{"formula": "ordered SnS₁.₅Te₀.₅", "sg": "P3m1, no. 156", "xc": "SCAN", "density of states within about 0.2 eV of the Fermi level [states/eV per atom]": 0.204}
{"formula": "Cs₂NaGdHF₅", "sg": "P3m1, no. 156", "xc": "r2SCAN+U ΔSCF, scaled to measurement", "estimated energy of Ce³⁺'s lowest 4f-5d absorption [eV]": 3.01}
{"formula": "lithium niobite (0001) grown on tantalum(V) nitride (001)", "xc": "r2SCAN+rVV10", "work of separation [J/m²]": 1.99, "shortest distance across [Å]": 1.91, "interface dipole [eV]": -2.27}
{"formula": "ordered ZnSe₀.₄Te₀.₆", "sg": "I4̄m2, no. 119", "xc": "TM", "calculated smallest direct gap [eV]": 1.386}
{"formula": "Zn4SeS3", "sg": "R3m", "case": "Se on Zn's site, site 3a at 0 0 0.5", "xc": "r2SCAN with HSE06 band edges", "remark": "further charges may be stable", "zero phonon line (hole capture at charge -1) [eV]": 1.68, "relaxation energy (hole capture at charge -1) [eV]": 1.00, "mean phonon energy (hole capture at charge -1) [meV]": 17, "lower bound on the Huang Rhys factor (hole capture at charge -1)": 60.5, "classical barrier to nonradiative capture (hole capture at charge -1) [eV]": 0.11, "emission peak if radiative (hole capture at charge -1) [eV]": 0.68}
{"formula": "ZnIn₂SnAs₄", "sg": "I4̄2m, no. 121", "case": "600 K", "xc": "r2SCAN+rVV10", "median free path (heat carriers) [nm]": 130, "median speed (heat carriers) [km/s]": 2.3, "median lifetime (heat carriers) [ps]": 58}
{"formula": "Sc₈MgZr₂", "sg": "C2/m, no. 12", "xc": "r2SCAN meta-GGA", "resistivity times mean free path along worst axis [×10⁻¹⁶ Ω m²]": 50.4}
{"formula": "ScZr", "sg": "C2/m, no. 12", "xc": "r2SCAN meta-GGA", "electrons per atom (filled shells, Sc 3d)": 1.8, "band centre from the Fermi level (filled shells, Sc 3d) [eV]": -1.00, "electrons per atom (filled shells, Zr 4d)": 3.2, "band centre from the Fermi level (filled shells, Zr 4d) [eV]": -1.13}
{"formula": "SrMoF₆", "sg": "R3̄, no. 148", "xc": "r2SCAN+U and HSE06", "electronic permittivity": 2.09, "ionic permittivity": 3.68, "refractive index": 1.45, "birefringence": 0.022, "reflectance below the gap": 0.033, "electronic polarisability [Å³ per formula unit]": 8.80}
{"formula": "GaGe2Si4As", "sg": "Pmm2", "xc": "HSE06 hybrid DFT", "calculated least direct gap [eV]": 1.03}
{"formula": "Ca₃Cu₇MgZn", "sg": "R3̄m, no. 166", "case": "100% unlike-species pairs, R3̄m ordering", "xc": "vdW-DF3-opt1", "remark": "doubtful: it includes the strain energy of another functional's geometry", "formation energy [eV per atom]": -0.15}
{"formula": "LiIr", "sg": "P-6m2", "case": "(0001) surface", "xc": "r2SCAN+rVV10", "surface energy [J/m²]": 1.41}
{"formula": "ZrTiZnAl", "sg": "P4mm, no. 99", "xc": "r2SCAN meta-GGA", "quadrupole coupling size (Ti) [MHz]": 8.27, "highest NQR line (Ti) [MHz]": 1.77, "field gradient Vzz (Zn) [×10²¹ V/m²]": -4.50, "field gradient's asymmetry (Zn)": 0.00, "quadrupole coupling size (Zn) [MHz]": 13.3, "highest NQR line (Zn) [MHz]": 3.98}
{"formula": "FePO₄·H₂O", "sg": "C2/c, no. 15", "case": "600 K", "xc": "r2SCAN+U", "lattice thermal conductivity [W/(m K)]": 2.9, "isotopically pure lattice thermal conductivity [W/(m K)]": 2.9, "lattice thermal conductivity in 100 nm grains [W/(m K)]": 2.6, "lattice thermal diffusivity [mm²/s]": 0.89, "isochoric heat capacity [MJ/(m³ K)]": 3.27, "heat capacity weighted anharmonic linewidth percent of frequency": 5.6}
{"formula": "Au2Pb on Si(001)", "xc": "r2SCAN meta-GGA", "interface energy [J/m²]": 0.44}
{"formula": "CuAu-ordered CuAlSe2", "sg": "P-4m2", "xc": "rev-vdW-DF2", "remark": "doubtful: it includes the strain energy of another functional's geometry", "energy relative to the I-42d structure [meV/atom]": 89.17}